Calculated properties

compound	space group	theory	result
Ge2Si	P4_32_12	r2SCANh	cell volume V 238.3 Å³; number of atoms in the cell 12; volume per atom 19.86 Å³
chalcopyrite CuInSe2	I-42d	DFT-PBE	cell volume V 407.6 Å³; number of atoms in the cell 16
Al2GaInSb4	P222	PET-OMAD-S (machine-learned potential)	cell volume V 191.1 Å³; number of formula units Z 1
BiSnFe2O6	R3	PBE+U	cell volume V (hexagonal axes, 30 atoms) 379.5 Å³
WSSe	P-6m2	GFN1-xTB (tight binding)	cell volume V 214.9 Å³; number of formula units Z 4
In8La2SrBa5	I4/mmm	hybrid DFT (HSE06)	cell volume V 1157 Å³; number of formula units Z 2; volume per atom 36.15 Å³
Cd2SrAs2	P-3m1	r2SCAN+rVV10	cell volume V (Z = 1) 127.2 Å³
Pt3NiCr	Cmcm	DFT (r2SCAN)	cell volume V 280.0 Å³; number of formula units Z 4